Calculated properties

TiMnIrZn in F-43m; r2SCAN; wavelength (dip in reflectance): 520 nm; reflectance (dip in reflectance): 42 %
PaAs in Fm-3m; r2SCAN; wavelength (dip in reflectance): 600 nm; reflectance (dip in reflectance): 25 %
ScAu6Zn8 in R-3; r2SCAN; wavelength (dip in reflectance): 650 nm; reflectance (dip in reflectance): 56 %
ZrCo2Ga3 in P6/mmm; r2SCAN; wavelength (dip in reflectance): 420 nm; reflectance (dip in reflectance): 40 %
RuRh6Pt in P4/mmm; r2SCAN; wavelength (dip in reflectance): 400 nm; reflectance (dip in reflectance): 75 %
ScMnCu4Al2 in P4/mmm; r2SCAN; wavelength (dip in reflectance): 440 nm; reflectance (dip in reflectance): 39 %
Ca3Pd4P4 in Pmmm; r2SCAN; wavelength (dip in reflectance): 500 nm; reflectance (dip in reflectance): 32 %
Sc6As2Se3S in C2/m; r2SCAN; wavelength (dip in reflectance): 620 nm; reflectance (dip in reflectance): 21 %
SrZnGa3 in I4mm; r2SCAN; wavelength (dip in reflectance): 460 nm; reflectance (dip in reflectance): 54 %
Mg3Hf2 in R-3m; r2SCAN; wavelength (dip in reflectance): 410 nm; reflectance (dip in reflectance): 61 %
LaTh4Se5 in C2/m; r²SCAN+rVV10; wavelength (dip in reflectance): 460 nm; reflectance (dip in reflectance): 20 %
Pt2HfGa in P6_3/mmc; r2SCAN; wavelength (dip in reflectance): 520 nm; reflectance (dip in reflectance): 34 %
Sc2RuPt in P4/mmm; r2SCAN; wavelength (dip in reflectance): 460 nm; reflectance (dip in reflectance): 39 %
rock-salt YbS in Fm-3m; r2SCAN; wavelength (dip in reflectance): 470 nm; reflectance (dip in reflectance): 14 %
ZnSc2Te4 in Fd-3m; r²SCAN+rVV10; wavelength (dip in reflectance): 400 nm; reflectance (dip in reflectance): 28 %
MnPdZn2 in Fm-3m; r2SCAN; wavelength (dip in reflectance): 460 nm; reflectance (dip in reflectance): 31 %
CaMo2Ge2C in P4/mmm; r2SCAN; wavelength (dip in reflectance): 440 nm; reflectance (dip in reflectance): 44 %
HfRuRhZn in Pmmm; r2SCAN; wavelength (dip in reflectance): 720 nm; reflectance (dip in reflectance): 40 %
La6CoRhIr2 in R3; r2SCAN; wavelength (dip in reflectance): 430 nm; reflectance (dip in reflectance): 47 %
Ru2GeSi in P4/mmm; r2SCAN; wavelength (dip in reflectance): 540 nm; reflectance (dip in reflectance): 43 %
Ca3Pt2Sb3 in Cmcm; r2SCAN; wavelength (dip in reflectance): 550 nm; reflectance (dip in reflectance): 41 %
Am2ZrTiO6 in I4/m; r²SCAN+U; wavelength (dip in reflectance): 400 nm; reflectance (dip in reflectance): 13 %
Ir2PdSn4 in R-3m; r2SCAN; wavelength (dip in reflectance): 490 nm; reflectance (dip in reflectance): 47 %
Ba2Sb2Te in I4/mmm; r²SCAN+rVV10; wavelength (dip in reflectance): 490 nm; reflectance (dip in reflectance): 21 %